CsIn₂Sn₂Br₇ (space group Imm2, No. 44) by r²SCAN+rVV10 shifted to the HSE06 gap → refractive index at 589 nm (along a) 2.92, refractive index at 589 nm (along b) 2.79, refractive index at 589 nm (along c) 2.98
TiMnSi₂ (space group Immm, No. 71) by r2SCAN → states at the Fermi level per eV per atom of its element (Ti 3d) 0.69, states at the Fermi level per eV per atom of its element (Mn 3d) 0.66, states at the Fermi level per eV per atom of its element (Si 3p) 0.11
C20H26CoF8N4O10 (space group P-1) by r²SCAN+rVV10 → mean spins with what they induce (Co) 3 μB
InB₃P₃As (space group Cm, No. 8), (001) biaxial strain, ε = -0.5% by r2SCAN → density of states within about 0.2 eV of the Fermi level 0.035 states/eV per atom, energy relative to the unstrained cell 0.593 meV/atom, mean in-plane stress, positive in tension -1.070 GPa